Computed values

With DFT (r2SCAN), we obtain for Nb3BP (#63) a reflectance at 450 nm of 49 %, a reflectance at 550 nm of 52 %, a reflectance at 633 nm of 53 % and a reflectance at 650 nm of 53 %.
Calculations on SrLaAsTe (#160) with r²SCAN+rVV10 yield a ratio of bulk modulus to shear modulus of 1.59, a longitudinal sound velocity of 4.14 km s⁻¹, a vt of 2.42 km s⁻¹, an average sound velocity of 2.68 km s⁻¹, a Debye characteristic temperature of 249 K and a theoretical minimum κL of 0.48 W/m·K.